Ga2GeO5 [Cmcm], Sb on Ge's site, in the growth that favours it most; r²SCAN with HSE06 band edges (remark: further charges may be stable); formation energy at the VBM for charge state +1 -2.69 eV; formation energy at the VBM for charge state -1 5.82 eV
MgCrPuO6 [P21/c]; r²SCAN shifted to the HSE06 gap; calculated E_onset − E_g 0.02 eV; lowest photon energy with direct absorption coefficient α_dir ≥ 10 μm⁻¹ 2.86 eV; α at 589 nm (direct transitions only) 0.00 per μm; limiting efficiency of a 0.5-micrometre-thick solar cell based on the direct absorption spectrum 10.9 %
ordered Hg0.5Zn0.5Se [Pmn21], holes; HSE06+SOC; absolute Seebeck coefficient S(T = 300 K) at doping level N = 1e+18 cm⁻³ 410 μV K⁻¹; absolute Seebeck coefficient S(T = 300 K) at doping level N = 1e+19 cm⁻³ 224 μV K⁻¹; absolute Seebeck coefficient S(T = 300 K) at doping level N = 1e+20 cm⁻³ 90 μV K⁻¹; absolute Seebeck coefficient S(T = 300 K) at doping level N = 1e+21 cm⁻³ 34 μV K⁻¹
Mo3Ru4Al [Cmmm]; LAK; density of electronic states g(E) within roughly 0.2 eV on either side of the Fermi level 0.565 states/eV per atom